DFT results

compound & symmetry & method & remark & intrinsic carrier concentration n$_i$ at T = 300 K [per cm³] & intrinsic carrier concentration n$_i$ at T = 600 K [per cm³] & intrinsic carrier concentration n$_i$ at T = 900 K [per cm³] \\
\hline
monoclinic Sn$_2$CuAs$_3$ & Cc & r²SCAN + spin-orbit coupling & The undoped crystal's own electrons and holes change the coefficient by 10 μV/K or more up to 10¹⁹ per cm³ at 300 K, up to 10²⁰ at 600 K and up to 10²⁰ at 900 K, and the second set's often at heavier doping and lower temperature too. Those values, of which some even have their sign reversed, hang on the overlap, and on giving electrons and holes the same relaxation time. r2SCAN can close a real gap & 8.5e+18 & 2.9e+19 & 6.3e+19 \\
InN & - & r²SCAN + spin-orbit coupling & The undoped crystal's own electrons and holes change the coefficient by 10 μV/K or more up to 10¹⁹ per cm³ at 300 K, up to 10²⁰ at 600 K and up to 10²⁰ at 900 K, and the second set's often at heavier doping and lower temperature too. Those values, of which some even have their sign reversed, hang on the gap, and on giving electrons and holes the same relaxation time. r2SCAN usually makes a gap too narrow. HSE06 gives these bands a gap of 0.68 eV & 4.3e+17 & 3e+18 & 8.8e+18 \\